1. RbAsS3 (space group P21): r2SCAN+SOC VB spin splitting 36 meV, energy separation of the spin-split conduction bands 32 meV
2. SrCaLaBiO6 (space group Pc, #7): r2SCAN+SOC VB spin splitting 5 meV, energy separation of the spin-split conduction bands 0.00 meV
3. MgZnCo4S8 (space group F-43m, #216): r2SCAN+SOC VB spin splitting 0.00 meV, energy separation of the spin-split conduction bands 1 meV
4. C12H9NO4S2 (space group P-1, #2): r2SCAN+SOC VB spin splitting 0.00 meV, valence-band spin-splitting constant 0.00 eV Å, energy separation of the spin-split conduction bands 0.00 meV, conduction band spin splitting parameter α_c 0.00 eV Å
5. C6H13NO2 (space group P1): r2SCAN+SOC VB spin splitting 3 meV, energy separation of the spin-split conduction bands 0.00 meV
6. ordered KI0.25Br0.75 (space group Cmmm, #65): r2SCAN+SOC VB spin splitting 0.00 meV, valence-band spin-splitting constant 0.00 eV Å, energy separation of the spin-split conduction bands 0.00 meV, conduction band spin splitting parameter α_c 0.00 eV Å
7. LaAcH6 (space group R-3m): r2SCAN+SOC VB spin splitting 0.00 meV, valence-band spin-splitting constant 0.00 eV Å, energy separation of the spin-split conduction bands 0.00 meV, conduction band spin splitting parameter α_c 0.00 eV Å
8. RbSnClF2 (space group Cm): r2SCAN+SOC VB spin splitting 18 meV, valence-band spin-splitting constant 0.14 eV Å, energy separation of the spin-split conduction bands 16 meV, conduction band spin splitting parameter α_c 0.28 eV Å
9. Ca2HfTiN4 (space group P2/m, #10): r2SCAN+SOC VB spin splitting 0.00 meV, valence-band spin-splitting constant 0.00 eV Å, energy separation of the spin-split conduction bands 0.00 meV, conduction band spin splitting parameter α_c 0.00 eV Å
10. TlAu3O6 (space group C2/m, #12): r2SCAN+SOC VB spin splitting 0.00 meV, valence-band spin-splitting constant 0.00 eV Å, energy separation of the spin-split conduction bands 0.00 meV, conduction band spin splitting parameter α_c 0.00 eV Å
11. BaGaAsO (space group P63mc, #186): r2SCAN+SOC VB spin splitting 0.00 meV, energy separation of the spin-split conduction bands 0.00 meV, conduction band spin splitting parameter α_c 0.13 eV Å
12. RbLiZn3O4 (space group Cm, #8): r2SCAN+SOC VB spin splitting 0.00 meV, energy separation of the spin-split conduction bands 0.00 meV
13. Ca2ZrSnO6 (space group R3, #146): r2SCAN+SOC VB spin splitting 1 meV, energy separation of the spin-split conduction bands 0.00 meV
14. Na3LiWO5 (space group P-1, #2): r2SCAN+SOC VB spin splitting 0.00 meV, valence-band spin-splitting constant 0.00 eV Å, energy separation of the spin-split conduction bands 0.00 meV, conduction band spin splitting parameter α_c 0.00 eV Å
15. C15H10F2N2O5 (space group Pc, #7): r2SCAN+SOC VB spin splitting 0.00 meV, energy separation of the spin-split conduction bands 0.00 meV
16. BaSrAl4O8 (space group Imm2, #44): r2SCAN+SOC VB spin splitting 0.00 meV, energy separation of the spin-split conduction bands 0.00 meV
17. C12H10Cl2N6O8 (space group P-1, #2): r2SCAN+SOC VB spin splitting 0.00 meV, valence-band spin-splitting constant 0.00 eV Å, energy separation of the spin-split conduction bands 0.00 meV, conduction band spin splitting parameter α_c 0.00 eV Å
18. Cu2HfTeSe2 (space group C2/m, #12): r2SCAN+SOC VB spin splitting 0.00 meV, valence-band spin-splitting constant 0.00 eV Å, energy separation of the spin-split conduction bands 0.00 meV, conduction band spin splitting parameter α_c 0.00 eV Å
19. CsKCaF4 (space group I4mm, #107): r2SCAN+SOC VB spin splitting 28 meV, energy separation of the spin-split conduction bands 0.00 meV
20. Zn2(SeO3)F2 (space group Pnma, #62): r2SCAN+SOC VB spin splitting 0.00 meV, valence-band spin-splitting constant 0.00 eV Å, energy separation of the spin-split conduction bands 0.00 meV, conduction band spin splitting parameter α_c 0.00 eV Å
21. BaBiS2F (space group P4/nmm): r2SCAN+SOC VB spin splitting 0.00 meV, valence-band spin-splitting constant 0.00 eV Å, energy separation of the spin-split conduction bands 0.00 meV, conduction band spin splitting parameter α_c 0.00 eV Å
22. Ba2Zn2P2O (space group C2/m, #12): r2SCAN+SOC VB spin splitting 0.00 meV, valence-band spin-splitting constant 0.00 eV Å, energy separation of the spin-split conduction bands 0.00 meV, conduction band spin splitting parameter α_c 0.00 eV Å
23. InGaMo2O8 (space group P-3m1, #164): r2SCAN+SOC VB spin splitting 0.00 meV, valence-band spin-splitting constant 0.00 eV Å, energy separation of the spin-split conduction bands 0.00 meV, conduction band spin splitting parameter α_c 0.00 eV Å
24. Ag4HfTe4 (space group I-42m, #121): r2SCAN+SOC VB spin splitting 160 meV, valence-band spin-splitting constant 1.1 eV Å, energy separation of the spin-split conduction bands 43 meV
25. C2H3CuO2 (space group P21/m, #11): r2SCAN+SOC VB spin splitting 0.00 meV, valence-band spin-splitting constant 0.00 eV Å, energy separation of the spin-split conduction bands 0.00 meV, conduction band spin splitting parameter α_c 0.00 eV Å
26. Ba2GeO2Te2 (space group P21/m, #11): r2SCAN+SOC VB spin splitting 0.00 meV, valence-band spin-splitting constant 0.00 eV Å, energy separation of the spin-split conduction bands 0.00 meV, conduction band spin splitting parameter α_c 0.00 eV Å
27. BiTaW2O10 (space group Amm2, #38): r2SCAN+SOC VB spin splitting 12 meV, energy separation of the spin-split conduction bands 7 meV, conduction band spin splitting parameter α_c 0.20 eV Å
28. K2Y2SnS6 (space group C2/m, #12): r2SCAN+SOC VB spin splitting 0.00 meV, valence-band spin-splitting constant 0.00 eV Å, energy separation of the spin-split conduction bands 0.00 meV, conduction band spin splitting parameter α_c 0.00 eV Å
29. C12H14CaN4O8 (space group C2/c, #15): r2SCAN+SOC VB spin splitting 0.00 meV, valence-band spin-splitting constant 0.00 eV Å, energy separation of the spin-split conduction bands 0.00 meV, conduction band spin splitting parameter α_c 0.00 eV Å
30. Ba3AlSb3 (space group Cmce, #64): r2SCAN+SOC VB spin splitting 0.00 meV, valence-band spin-splitting constant 0.00 eV Å, energy separation of the spin-split conduction bands 0.00 meV, conduction band spin splitting parameter α_c 0.00 eV Å
31. K3GaSe3 (space group C2/m, #12): r2SCAN+SOC VB spin splitting 0.00 meV, valence-band spin-splitting constant 0.00 eV Å, energy separation of the spin-split conduction bands 0.00 meV, conduction band spin splitting parameter α_c 0.00 eV Å
32. C11H18N2O2 (space group P-1, #2): r2SCAN+SOC VB spin splitting 0.00 meV, valence-band spin-splitting constant 0.00 eV Å, energy separation of the spin-split conduction bands 0.00 meV, conduction band spin splitting parameter α_c 0.00 eV Å